DFT results

| Formula | Symmetry | Case | Functional | Remark | Largest spin moment on one atom [μB] |
|---|---|---|---|---|---|
| ruthenium cobalt lead oxide RuCoPbO6 | P312, no. 149 | at 2 gigapascals | DFT-HSE06 | - | 1.771 |
| BaMo2O16SrV4 | C2/m, no. 12 | - | DFT-r2SCAN | - | 1.392 |
| chalcopyrite CuGaS2 | - | point defect Sc_{Cu}, sublattice concentration 1/10 | r2SCAN+rVV10 | - | 0.660 |
| CoO6P2 | P-31m, no. 162 | in the unit cell of CoAs2O6 | WC | - | 2.603 |
| 15R-SiC | R3m | Pt substituting for Si (site 4 of 5), 1 in 35 | DFT-r2SCAN | doubtful | 0.439 |
| barium silver fluoride BaAgF5 | P-1, no. 2 | neutral point defect V_{F} (site 3 of 5), calculated in a cell of 28 atoms | DFT-r2SCAN | doubtful: a label or description may not fit the structure that was computed | 0.571 |
| AsCrS4 | C2/m, no. 12 | C2/m configuration 1 prior to optimization | DFT-r2SCAN | - | 2.823 |
| H6AsNO4 | I-42d | W substituting for As, 1 in 4 | DFT-r2SCAN | doubtful: the cell's symmetry or starting geometry may have kept it from a lower structure | 0.160 |
| cesium osmium bromide CsOsBr6 | R-3m, no. 166 | at 1 gigapascals | vdW-DF2 | - | 1.925 |
| hafnium zirconium vanadium sulfide HfZrVS6 | R3, no. 146 | - | HSE06+D3(BJ) | - | 1.553 |
| VMoF6 | R-3 | - | DFT-HSE06 | - | 2.002 |
| Mg3Mn3Se4Te2 | P3m1, no. 156 | - | DFT-r2SCAN | not the ground state | 4.541 |